First-principles data

GGA-PBEsol run on Cu2GaBS4 [I-4] finished: average electronic part of the relative permittivity = 8.470, average linear CTE at 300 K = 7.829 ppm/°C, average Grüneisen parameter at 300 K = 1.123, Cp (300 K) = 168.80 J/(mol K), entropy (298.15 K) = 199.68 J/(mol K), long-wavelength refractive index n∞ averaged over polarisation directions = 2.910
GGA-PBEsol run on Be6Te5O [P31m] finished: average electronic part of the relative permittivity = 8.153, average linear CTE at 300 K = 8.108 ppm/°C, average Grüneisen parameter at 300 K = 0.986, Cp (300 K) = 241.8 J/(mol K), entropy (298.15 K) = 287.5 J/(mol K), long-wavelength refractive index n∞ averaged over polarisation directions = 2.855
GGA-PBEsol run on LuInB2O6 [R-3] finished: average electronic part of the relative permittivity = 3.609, average linear CTE at 300 K = 3.885 ppm/°C, average Grüneisen parameter at 300 K = 0.718, Cp (300 K) = 163.6 J/(mol K), entropy (298.15 K) = 168.4 J/(mol K), long-wavelength refractive index n∞ averaged over polarisation directions = 1.900
GGA-PBEsol run on GaAlS3 [Cc] finished: average electronic part of the relative permittivity = 5.656, average linear CTE at 300 K = 9.080 ppm/°C, average Grüneisen parameter at 300 K = 0.530, Cp (300 K) = 108.65 J/(mol K), entropy (298.15 K) = 132.75 J/(mol K), long-wavelength refractive index n∞ averaged over polarisation directions = 2.378
GGA-PBEsol run on Cu3ScAl2O6 [C2/m] finished: average electronic part of the relative permittivity = 5.905, average linear CTE at 300 K = 5.298 ppm/°C, average Grüneisen parameter at 300 K = 0.892, Cp (300 K) = 223.1 J/(mol K), entropy (298.15 K) = 223.7 J/(mol K), long-wavelength refractive index n∞ averaged over polarisation directions = 2.430
GGA-PBEsol run on ordered Na2Se0.25S0.75 [Pm-3m] finished: average electronic part of the relative permittivity = 3.659, average linear CTE at 300 K = 25.21 ppm/°C, average Grüneisen parameter at 300 K = 1.321, Cp (300 K) = 72.93 J/(mol K), entropy (298.15 K) = 99.03 J/(mol K), long-wavelength refractive index n∞ averaged over polarisation directions = 1.913
GGA-PBEsol run on GaB3N4 [P-43m] finished: average electronic part of the relative permittivity = 4.994, average linear CTE at 300 K = 2.806 ppm/°C, average Grüneisen parameter at 300 K = 0.981, Cp (300 K) = 93.44 J/(mol K), entropy (298.15 K) = 54.256 J/(mol K), long-wavelength refractive index n∞ averaged over polarisation directions = 2.235
GGA-PBEsol run on ordered CdSi0.5Ge0.5P2 [I-4] finished: average electronic part of the relative permittivity = 11.86, average linear CTE at 300 K = 4.647 ppm/°C, average Grüneisen parameter at 300 K = 0.645, Cp (300 K) = 87.48 J/(mol K), entropy (298.15 K) = 114.80 J/(mol K), long-wavelength refractive index n∞ averaged over polarisation directions = 3.444